At the HSE06+D3 level, Be2F3I (Cm) shows a unit cell volume of 241.8 Å³ and a number of atoms in the cell of 12.